First-principles data

formula, method, remark, result
AlGaAs (Al fraction 0.6875)/AlGaAs (Al fraction 0.1875) heterojunction on GaAs(001), HSE06+SOC, -, barrier height for electrons going from the first layer to the second layer -0.130 eV; barrier height for holes going from the first layer to the second layer -0.290 eV; computed Eg(first layer) 1.954 eV; computed Eg(second layer) 1.534 eV
InAlN (In fraction 0.1875)/AlN heterojunction on AlN(0001), HSE06+SOC, -, barrier height for electrons going from the first layer to the second layer 1.285 eV; computed Eg(first layer) 3.609 eV; computed Eg(second layer) 5.636 eV
InAlSb (In fraction 0.1875)/InAs heterojunction on InAs(001), HSE06+SOC, -, barrier height for electrons going from the first layer to the second layer -1.347 eV; barrier height for holes going from the first layer to the second layer 0.376 eV; computed Eg(first layer) 1.271 eV; computed Eg(second layer) 0.300 eV
In0.8125Al0.1875As0.0625P0.9375/In0.6875Ga0.3125As0.125P0.875 heterojunction on GaAs(110), HSE06+SOC, -, barrier height for electrons going from the first layer to the second layer -0.147 eV; barrier height for holes going from the first layer to the second layer -0.106 eV; computed Eg(first layer) 1.771 eV; computed Eg(second layer) 1.518 eV
YSc0.5Lu0.5O3/SrSnO3 heterojunction on YSc0.5Lu0.5O3(001), a dielectric-dependent hybrid+SOC, this method failed a lab check: barrier for electrons, barrier height for electrons going from the first layer to the second layer -3.254 eV
In0.125Al0.875As0.9375Sb0.0625/In0.0625Ga0.9375As0.5625Sb0.4375 heterojunction on InP(001), HSE06+SOC, -, barrier height for electrons going from the first layer to the second layer -0.301 eV; barrier height for holes going from the first layer to the second layer -0.678 eV; computed Eg(first layer) 1.627 eV; computed Eg(second layer) 0.648 eV
β-Al0.25In0.25Ga1.5O3/β-Al1.25In0.5Ga0.25O3 heterojunction on β-Ga2O3(−201), a dielectric-dependent hybrid+SOC, -, barrier height for electrons going from the first layer to the second layer 0.523 eV; computed Eg(first layer) 5.051 eV; computed Eg(second layer) 5.586 eV
ZnMgTe (Zn fraction 0.375)/MgSeTe (Te fraction 0.4375) heterojunction on MgSe0.5625Te0.4375(001), HSE06+SOC, -, barrier height for electrons going from the first layer to the second layer -0.275 eV; barrier height for holes going from the first layer to the second layer 0.650 eV; computed Eg(first layer) 2.525 eV; computed Eg(second layer) 2.900 eV
BaTi0.75Ge0.25O3/Ba0.5Ca0.5HfO3 heterojunction on BaTi0.75Ge0.25O3(001), a dielectric-dependent hybrid+SOC, this method failed a lab check: barrier for electrons, barrier height for electrons going from the first layer to the second layer 2.006 eV
SiGe (Ge fraction 0.3125)/Ge heterojunction on Ge(001), HSE06+SOC, -, barrier height for electrons going from the first layer to the second layer 0.518 eV; barrier height for holes going from the first layer to the second layer -0.371 eV; computed Eg(first layer) 0.568 eV; computed Eg(second layer) 0.716 eV
In0.25Ga0.75As/GaAs0.5Sb0.5 on GaAs0.5Sb0.5(001), HSE06+SOC, -, barrier height for electrons going from the first layer to the second layer 0.406 eV; barrier height for holes going from the first layer to the second layer -0.273 eV; computed Eg(first layer) 0.620 eV; computed Eg(second layer) 0.754 eV
MgS/GaAs heterojunction on Hg0.3125Mg0.6875S(110), HSE06+SOC, this method failed a lab check: barrier for electrons, barrier height for electrons going from the first layer to the second layer -0.691 eV
NaTaO3/KTa0.75Nb0.25O3 heterojunction on Ba0.5Sr0.5TiO3(001), a dielectric-dependent hybrid+SOC, this method failed a lab check: barrier for electrons, barrier height for electrons going from the first layer to the second layer -0.651 eV
K0.5Na0.5Ta0.75Nb0.25O3/KNbO3 heterojunction on SrTiO3(001), a dielectric-dependent hybrid+SOC, this method failed a lab check: barrier for electrons, barrier height for electrons going from the first layer to the second layer -0.618 eV
AlAs/Al0.625Ga0.375As0.625Sb0.375 heterojunction on GaAs0.875Sb0.125(001), HSE06+SOC, -, barrier height for electrons going from the first layer to the second layer 0.226 eV; barrier height for holes going from the first layer to the second layer -0.751 eV; computed Eg(first layer) 1.93 eV; computed Eg(second layer) 1.40 eV
LaScO3/PbZr0.5Ti0.5O3 heterojunction on KTaO3(001), a dielectric-dependent hybrid+SOC, this method failed a lab check: barrier for electrons, barrier height for electrons going from the first layer to the second layer -2.143 eV